Simulation summary

According to PBEsol on HSE06 bands+SOC, holes in the valence band of α-AlF₃ (No. 167) (remark: At their thermal speed the carriers would travel less than 0.5 nm between collisions, so transport in bands, which the calculation assumes, doesn't hold) has a conductivity mass at 300 K (a) of 7.0 m_e and a conductivity mass at 300 K (c) of 4.0 m_e.
At the r²SCAN+rVV10 level, Sr₂VS₄ (No. 34) shows a mean Bader charge (Sr) of 1.55 e, a mean Bader charge (V) of 1.57 e and a mean Bader charge (S) of -1.17 e.
According to r²SCAN with HSE06 band edges, a Pr_Y center in CaFe2O4-type SrY₂O₄ (4c position, (x, y, z) = (0.08, 0.25, 0.39), growth chemical potentials minimizing the defect's E_form) has a formation energy with Fermi level at valence band top (charge 0) of 0.13 eV, a formation energy with Fermi level at valence band top (charge -1) of 5.66 eV and a formation energy with Fermi level at valence band top (charge -2) of 11.34 eV.
At the r²SCAN with HSE06 band edges level, a F_O center in Ga(IO₃)₃ (No. 173) (6c site at fractional coordinates (0.05, 0.22, 0.89), chemical potentials from the compound's predicted decomposition products) shows a formation energy with Fermi level in mid gap of 1.04 eV.
According to DFT-r2SCAN, La2C (Fd-3m) has an electrons per atom (filled shells, La 5d) of 2.0, an electrons per atom (filled shells, La 4f) of 0.1, a band centre from the Fermi level (filled shells, La 4f) of -1.45 eV, an electrons per atom (filled shells, C 2p) of 3.1 and a band centre from the Fermi level (filled shells, C 2p) of -1.71 eV.
At the DFT-r2SCAN level, CaBe2Ge2-type LaNi₂As₂ shows a shear modulus of 58.1 GPa, a Young's modulus of 151 GPa, a Poisson ratio of 0.30, a density of 7.92 g/cm³, a hydrostatic bulk modulus of 124 GPa and a universal anisotropy index of 0.09.
At the r²SCAN+rVV10 level, hexagonal LiI shows a bulk over shear modulus of 3.17, a longitudinal sound speed of 2.65 km/s, a transverse sound speed of 1.25 km/s, a mean sound speed of 1.40 km/s, a Debye temperature of 132 K and a minimum lattice thermal conductivity of 0.28 W/(m K). When LiI (NaCl structure, Fm-3m) is measured, the longitudinal speed of sound is 2.844 km/s (polycrystal, derived from elastic constants and density, VRH average) and the transverse speed of sound is 1.609 km/s (polycrystal, derived from elastic constants and density, VRH average). When LiI (rock salt, Fm-3m) is measured, the Debye temperature is 179.8 K (single crystal, 295 K, from elastic constants, from Hill average velocities, ultrasonic pulse).
At the DFT-r2SCAN level, a neutral v_La center in La₃In₅ (No. 63) (Wyckoff position 4c at (0, 0.14, 0.25), La-rich limit) shows a defect formation energy of 2.8 eV.